First-principles data

| compound | space group | theory | electrons per atom (filled shells, Ac 6d) | band centre from the valence band top (filled shells, Ac 6d) [eV] | electrons per atom (filled shells, Ac 5f) | band centre from the valence band top (filled shells, Ac 5f) [eV] | electrons per atom (filled shells, Co 3d) | band centre from the valence band top (filled shells, Co 3d) [eV] |
|---|---|---|---|---|---|---|---|---|
| AcCoH₆ | R3̄m | r2SCAN | 1.8 | -2.80 | 0.5 | -1.96 | 7.8 | -0.78 |